ThNiSi in I4_1md, #109 by r2SCAN → free-carrier plasma frequency 3.1 eV, rms Fermi velocity √⟨v_F²⟩ 0.30 ×10⁶ m/s, N(EF) for both spins 0.79 per eV per atom, EPC constant λ 0.61, electron–phonon transport coupling constant λtr 0.62, phonon energy ħω where cumulative λtr(ω) reaches λtr/2 11 meV
Heusler Co2FeGa by PBEsol → ωp for majority-spin electrons 5.3 eV, Fermi-level DOS of majority-spin electrons 0.21 per eV per atom, λ (majority spin) 0.16, λtr (majority spin) 0.17, Drude plasma energy ħω_p in the minority-spin channel 0.60 eV, minority-spin density of states at the Fermi level 0.053 per eV per atom
HfRh4Zn2In in P4/mmm by r2SCAN → plasma energy ħω_p along a 3.6 eV, c-axis plasma frequency 3.8 eV
ZrAuGa in P-6m2 by PBEsol + spin-orbit coupling → plasma energy ħω_p along a 2.6 eV, c-axis plasma frequency 2.2 eV
Nb2CAs MAX phase by r2SCAN → plasma energy ħω_p along a 4.9 eV, c-axis plasma frequency 5.6 eV
LaNiZn in P-62m, #189 by r2SCAN → free-carrier plasma frequency 3.6 eV, rms Fermi velocity √⟨v_F²⟩ 0.36 ×10⁶ m/s, N(EF) for both spins 0.78 per eV per atom, EPC constant λ 0.92, electron–phonon transport coupling constant λtr 0.91, phonon energy ħω where cumulative λtr(ω) reaches λtr/2 9.3 meV
SrPdP in P6_3/mmc, #194 by r2SCAN → plasma energy ħω_p along a 5.9 eV, c-axis plasma frequency 0.89 eV
niobium gallium carbide in R3m, #160 by r2SCAN → plasma energy ħω_p along a 5.5 eV, c-axis plasma frequency 2.4 eV
hafnium in P6_3/mmc, #194 by PBEsol + spin-orbit coupling → free-carrier plasma frequency 4.4 eV, rms Fermi velocity √⟨v_F²⟩ 0.37 ×10⁶ m/s, N(EF) for both spins 1.19 per eV per atom, EPC constant λ 0.89, electron–phonon transport coupling constant λtr 0.94, phonon energy ħω where cumulative λtr(ω) reaches λtr/2 11 meV [measured: Hf (hcp, P63/mmc): electron–phonon coupling constant = 0.41 (by McMillan's formula, from Tc and Debye temperature with mu* = 0.17)]
Y2HfN3 in P-3m1, #164 by r2SCAN → plasma energy ħω_p along a 5.5 eV, c-axis plasma frequency 4.6 eV
NaBa2O in Cmme, #67 by r2SCAN → free-carrier plasma frequency 2.4 eV, rms Fermi velocity √⟨v_F²⟩ 0.46 ×10⁶ m/s, ħω_ln 8.4 meV, λ-weighted rms phonon frequency √⟨ω²⟩ 15 meV, EPC constant λ × second moment of the phonon energy ⟨ω²⟩ 32 meV², phonon energy at which the cumulative electron-phonon coupling λ(ω) reaches half its total 9.9 meV
Er2MgGe2 in P4/mbm, #127 by r2SCAN → plasma energy ħω_p along a 2.5 eV, c-axis plasma frequency 3.4 eV
Mg3TiNi2 in Fd-3m by r2SCAN → free-carrier plasma frequency 2.7 eV, rms Fermi velocity √⟨v_F²⟩ 0.32 ×10⁶ m/s, N(EF) for both spins 0.44 per eV per atom, EPC constant λ 0.19, electron–phonon transport coupling constant λtr 0.19, phonon energy ħω where cumulative λtr(ω) reaches λtr/2 24 meV
C15b MgCu4Sn by r2SCAN → free-carrier plasma frequency 4.3 eV, rms Fermi velocity √⟨v_F²⟩ 0.83 ×10⁶ m/s, N(EF) for both spins 0.14 per eV per atom, EPC constant λ 0.15, electron–phonon transport coupling constant λtr 0.15, phonon energy ħω where cumulative λtr(ω) reaches λtr/2 12 meV
Ba3Ti2O6 in I4/mmm, #139 by r2SCAN → free-carrier plasma frequency 2.2 eV, rms Fermi velocity √⟨v_F²⟩ 0.36 ×10⁶ m/s, ħω_ln 26 meV, λ-weighted rms phonon frequency √⟨ω²⟩ 33 meV, EPC constant λ × second moment of the phonon energy ⟨ω²⟩ 330 meV², phonon energy at which the cumulative electron-phonon coupling λ(ω) reaches half its total 27 meV
Sc3In2Al in P4/mmm by PBEsol → plasma frequency per spin channel 2.4 eV, N(EF) per spin 0.29 per eV per atom, EPC constant λ (each spin) 0.26, transport EPC parameter in each spin channel 0.28